DFT results

LaAg$_6$Sn$_6$ (#71) by r²SCAN → Fermi-level density of states 0.33 per eV per atom
ZrNi$_2$ (#63) by r²SCAN → Fermi-level density of states 0.77 per eV per atom
Zr5CN4 (R-3m) by r²SCAN → Fermi-level density of states 0.29 per eV per atom
Ca$_3$YS$_4$ (#65) by r²SCAN → Fermi-level density of states 0.22 per eV per atom
MgPd$_2$As (#62) by r²SCAN → Fermi-level density of states 0.27 per eV per atom
Sc3MoRu4 (R-3m) by r²SCAN → Fermi-level density of states 0.33 per eV per atom
AuP$_2$ (#65) by r²SCAN → Fermi-level density of states 0.39 per eV per atom
Ba$_2$AgGaN (#11) by r2SCAN+rVV10 → Fermi-level density of states 0.42 per eV per atom
CeMg2Ni9 (R-3m) by r²SCAN → Fermi-level density of states 0.74 per eV per atom
Nb$_3$Mn$_3$C (#109) by r²SCAN → Fermi-level density of states 0.46 per eV per atom
TaNbRuPt (#47) by r²SCAN → Fermi-level density of states 0.76 per eV per atom
Y$_2$Ru$_3$PtSi$_4$ (#115) by r²SCAN → Fermi-level density of states 0.35 per eV per atom
Ti$_4$NiRu$_3$ (#47) by r²SCAN → Fermi-level density of states 0.35 per eV per atom
Mg$_2$ZnIn$_3$ (#8) by r²SCAN → Fermi-level density of states 0.34 per eV per atom
Sc3NbRu4 (I4/mmm) by r²SCAN → Fermi-level density of states 0.39 per eV per atom
NiPd$_6$Sb (#12) by r²SCAN → Fermi-level density of states 0.41 per eV per atom